Simulation summary

L10 GaMn / DFT (r2SCAN) / thermal expansion at 300 K (a): 18.8 ppm/K / thermal expansion at 300 K (b): 18.8 ppm/K / thermal expansion at 300 K (c): 12.8 ppm/K
MgGe₂O₅ (P-1, no. 2) / DFT (r2SCAN) / thermal expansion at 300 K (a): 8.9 ppm/K / thermal expansion at 300 K (b): 3.4 ppm/K / thermal expansion at 300 K (c): 9.4 ppm/K
β-aluminum fluoride / DFT (r2SCAN) / thermal expansion at 300 K (a): 6.3 ppm/K / thermal expansion at 300 K (b): 11.8 ppm/K / thermal expansion at 300 K (c): 15.2 ppm/K
perovskite VGdO₃ / r²SCAN+U / thermal expansion at 300 K (a): 1.0 ppm/K / thermal expansion at 300 K (b): 9.4 ppm/K / thermal expansion at 300 K (c): 10.9 ppm/K
rutile MoO2 (P42/mnm) / r²SCAN+U / thermal expansion at 300 K (a): 4.4 ppm/K / thermal expansion at 300 K (b): 4.4 ppm/K / thermal expansion at 300 K (c): 3.3 ppm/K